r2SCAN run on AlRh5Sc4 (#123) finished: N(EF) = 0.23 per eV per atom
r2SCAN run on AlAuTb (#62) finished: N(EF) = 0.51 per eV per atom